Computed values

crystal	space group	system	theory	remark	result
Sr₂MgO₂(SO₄)	Pmma	-	DFT-r2SCAN	-	mass density 4.19 g/cm^3; energy above the lowest-energy combination of other phases 76 meV/atom; energy of cohesion 5.10 eV atom⁻¹
NiAgCu2	I4/mmm	(100) surface, 7.5 Å film	r2SCAN+rVV10	-	WF 4.62 eV
InSb₃Se₆	P2₁/m	-	DFT-PBEsol	-	arithmetic mean of the Voigt and Reuss shear moduli 17.70 GPa; Young's modulus (Voigt–Reuss–Hill average) 43.02 GPa; polycrystalline Poisson's ratio ν (Hill average) 0.215; longitudinal sound velocity vl (polycrystalline) 2.874 km s⁻¹; shear sound speed (polycrystalline) 1.732 km s⁻¹
K2Ag2ThS4	C2/m	-	DFT-r2SCAN	doubtful	hole effective mass (harmonic mean over directions) 0.909 m_0
cubic titanium trialuminide	-	-	DFT-r2SCAN	-	main component Vzz of the EFG tensor at Ti 0.00 ×10²¹ V/m²; main component Vzz of the EFG tensor at Al 1.74 ×10²¹ V/m²; asymmetry parameter of the electric field gradient at Al 0.00; Al quadrupolar coupling magnitude 6.18 MHz; frequency of the uppermost Al NQR line 1.85 MHz
Li₂AlCrO₄	P2/m	-	r2SCAN+U	-	elastic stiffness C44 64.3 GPa; elastic stiffness C55 60.8 GPa; elastic stiffness C66 157 GPa; elastic stiffness C15 23.8 GPa; elastic stiffness C25 -17.2 GPa; elastic stiffness C35 2.0 GPa
SbBO₄	I4₁/amd	-	DFT-HSE06	-	volume 8.9 Å3/atom
Ag₄TeSe₂	C2/m	-	DFT-HSE06	-	theoretical band-gap energy 0.49 eV